DFT results

When monoclinic In3GaAs3Bi [Cm, no. 8] is calculated with r2SCAN, the conventional cell volume is 469.3 Å³ and the number of atoms in the cell is 16.

We ran mBEEF on rhombohedral CsLiS [R-3m, no. 166] and found that its unit-cell volume (hexagonal axes, Z = 6) is 557.0 Å³.

We ran r2SCAN+D3(BJ)-ATM on hexagonal lithium fluoride [P6_3/mmc, no. 194] and found that its cell volume (Z = 2) is 36.73 Å³.

We ran PBE on monoclinic Pb2VO2(SeO3)2Cl [P2_1, no. 4] and found that its cell volume is 470.1 Å³ and its number of formula units Z is 2.

We ran WC on V2WSi6 [C222] and found that its cell volume (Z = 2) is 232.1 Å³ and its volume per atom is 12.90 Å³.

We ran r2SCAN on trigonal Ce3Al4Si6 [P-3m1, no. 164] and found that its unit-cell volume is 272.9 Å³ and its number of atoms in the cell is 13.

We ran r2SCAN on hexagonal Zr3NbC2N2 [P-6m2, no. 187] and found that its unit cell volume (8 atoms) is 96.55 Å³ and its volume per atom is 12.07 Å³.

When orthorhombic Rb2ZnH4 [Pnma, no. 62] is calculated with r2SCAN, the cell volume V (28 atoms) is 515.2 Å³.

We ran r2SCAN on orthorhombic KTlSeS [Ima2, no. 46] and found that its conventional cell volume is 449.0 Å³, its number of formula units Z is 4 and its volume per atom is 28.06 Å³.

When AgInTe2 [Pna21] is calculated with HSE06, the cell volume (16 atoms) is 548.1 Å³.

When trigonal Co2AlSi2 [P-3m1, no. 164] is calculated with PBEsol, the unit-cell volume (Z = 1) is 60.20 Å³.

When tetragonal WPt3 [P4/mmm, no. 123] is calculated with PET-MAD-S 1.6 (machine-learned potential), the cell volume (Z = 1) is 61.30 Å³ and the volume per atom is 15.32 Å³.

When monoclinic ZrGeSi2O8 [C2/m, no. 12] is calculated with MS2, the cell volume V is 226.3 Å³, the number of atoms in the cell is 24 and the volume per atom is 9.431 Å³.

We ran PBEsol on monoclinic MgB2SeS3 [Cm, no. 8] and found that its volume of the unit cell is 245.4 Å³, its number of atoms in the cell is 14 and its volume per atom is 17.53 Å³.

We ran HSE06 on Ba2HfSTe2Se [Immm] and found that its volume of the conventional unit cell (Z = 2) is 452.3 Å³.

We ran PET-MAD-S 1.6+D3(BJ) (machine-learned potential) on triclinic ScAsS2 [P1, no. 1] and found that its unit cell volume is 186.1 Å³, its number of atoms in the cell is 8 and its volume per atom is 23.27 Å³.

We ran r2SCAN on K9Sr2Si3O12(NO3) [R3] and found that its cell volume (hexagonal axes, Z = 3) is 1555 Å³.

We ran optB88-vdW on HfRh [P4/mmm] and found that its volume of the conventional unit cell is 34.94 Å³, its number of atoms in the cell is 2 and its volume per atom is 17.47 Å³.

We ran HSE06 on hexagonal Zr4InGeN2 [P-6m2, no. 187] and found that its conventional cell volume is 131.9 Å³, its number of atoms in the cell is 8 and its volume per atom is 16.49 Å³.

When trigonal NbTi5C6 [P-3m1, no. 164] is calculated with PET-MAD-S 1.6 (machine-learned potential), the volume of the unit cell is 125.0 Å³ and the number of formula units Z is 1.

When monoclinic In2Ga3N5 [C2, no. 5] is calculated with PBEsol, the unit-cell volume (20 atoms) is 257.4 Å³.

We ran r2SCAN+rVV10 on orthorhombic BiGaO3 [Pmc2_1, no. 26] and found that its unit-cell volume (10 atoms) is 126.4 Å³ and its volume per atom is 12.64 Å³.

We ran SevenNet-0 (machine-learned potential) on rhombohedral In4P3As [R-3m, no. 166] and found that its unit cell volume (hexagonal axes) is 521.1 Å³ and its number of formula units Z is 3.

We ran PET-OMAD-S (machine-learned potential) on orthorhombic InAl2P3 [Imm2, no. 44] and found that its unit cell volume is 263.3 Å³ and its number of atoms in the cell is 12.